{"formula": "(100) triclinic AgTi4P6O24 surface", "sg": "P-1", "case": "terminated by AgO (out of AgO2) over O", "xc": "r²SCAN", "work function [eV]": 7.19}
{"formula": "monoclinic RuCaF5", "sg": "C2/c", "xc": "r²SCAN", "largest spin moment within a sphere [μB]": 0.63, "best other order less best altermagnet [meV per magnetic atom]": -0.2}
{"formula": "tetragonal Rh3CoTi4", "sg": "P4/mmm", "xc": "r²SCAN", "site moments (Co) [μB]": 1.48}
{"formula": "monoclinic Fe2CsBr8", "sg": "C2/m", "xc": "r²SCAN+U+rVV10", "field gradient Vzz (Cs) [×10²¹ V/m²]": 4.30, "field gradient's asymmetry (Cs)": 0.29, "quadrupole coupling size (Cs) [MHz]": 0.356, "highest NQR line (Cs) [MHz]": 0.076, "field gradient Vzz (Fe) [×10²¹ V/m²]": 4.63, "field gradient's asymmetry (Fe)": 0.31}